Calculated properties

| formula | space group | case | method | remark | result |
|---|---|---|---|---|---|
| monoclinic Mg₅CdO₆ | C2/m | v_{O}, on the 8j site with fractional coordinates 0.24, 0.18, 0.24 | HSE06 hybrid DFT | further charges may be stable | transition level above valence band (+2/+1) 2.21 eV; transition level below conduction band (+2/+1) 2.34 eV; transition level above valence band (+1/0) 2.66 eV; transition level below conduction band (+1/0) 1.90 eV |
| monoclinic MnInBr₂Cl | P2₁/m | - | HSE06 hybrid DFT | - | calculated layer band gap 3.64 eV |
| La3GdRuI5 | P1 | - | HSE06 hybrid DFT | - | calculated least direct gap 0.41 eV |
| orthorhombic Pb₁₅TiO₁₇ | Pmm2 | - | r2SCAN+rVV10 | - | vibrational free energy (50 K) 43 meV/atom; vibrational free energy (100 K) 38 meV/atom; vibrational free energy (200 K) 19 meV/atom; vibrational free energy (600 K) -137 meV/atom; vibrational free energy (1000 K) -364 meV/atom |
| monoclinic HfVO₄ | C2/m | - | r2SCAN+U | - | rms displacement at 298 K (Hf, a) 0.061 Å; rms displacement at 298 K (Hf, b) 0.062 Å; rms displacement at 298 K (Hf, c) 0.064 Å; rms displacement at 298 K (V, a) 0.064 Å; rms displacement at 298 K (V, b) 0.069 Å; rms displacement at 298 K (V, c) 0.062 Å |
| tetragonal Hf₃ZrO₈ | P-4m2 | -0.75% (100) biaxial strain | GGA-PBEsol | - | lowest optical phonon at the zone centre (negative if imaginary) 33.43 cm⁻¹ |
| rhombohedral YbAu₃Ga₇ | R-3c | - | r2SCAN meta-GGA | - | interband ε2 (0.5 eV) 89; interband ε2 (0.75 eV) 52; interband ε2 (1 eV) 45; interband ε2 (1.25 eV) 45; interband ε2 (1.5 eV) 44; interband ε2 (2 eV) 34 |
| tetragonal Ba₄CaO₅ | I4/m | - | SevenNet-l3i5 (machine-learned potential) | - | shear modulus (Hill average) 37.25 GPa; Young's modulus (Hill average) 94.73 GPa; elastic constant C11 119.0 GPa; elastic constant C12 45.75 GPa; elastic constant C13 43.59 GPa; elastic constant C33 117.5 GPa |
| V3O7 | Pmmn | - | r2SCAN+U+rVV10 | - | volume 12.1 Å³/atom |
| P21/m ZrTe3(001) on Ia-3d Y3Al5O12(100) | - | - | r2SCAN+rVV10 | this method failed a lab check: work of separation | work of separation 0.460 J/m² |
| monoclinic CaYAuSe₃ | P2₁/m | - | r2SCAN meta-GGA | - | states at Fermi level with spin-orbit coupling 0.01 per eV per atom |
| NiAs-type magnesium selenide | P6₃/mmc | - | GGA-PBEsol | - | volume 20.2 Å³/atom |
| TcSbO2F8 | P21/c | (010) surface, ending in O (out of SbOF2) over F, Tc, half a plane of O2F2, 2 F, 2 F, SbF2 (out of SbOF2) and SbOF2, from the bulk band edges | HSE06 hybrid DFT | - | surface electron affinity 5.06 eV |
| Rb2NaMnF6 | I4/mmm | - | r2SCAN+U | - | mean Bader basin volume (Rb) 23.5 Å³; mean Bader basin volume (Na) 7.8 Å³; mean Bader basin volume (Mn) 7.4 Å³; mean Bader basin volume (F) 14.7 Å³ |
| monoclinic Sn₂Ge₃Si₇ | Cm | As_{Ge} (next to 2 Ge and 2 Si), 1 out of 9 | MACE-MPA-0 (machine-learned potential) | - | substitution energy 0.07 eV |
| chalcopyrite zinc silicon diarsenide | I-42d | Zn_{Si}, at the defect's most favorable μ limit | r2SCAN with HSE06 band edges | - | formation energy with Fermi level in mid gap 0.06 eV |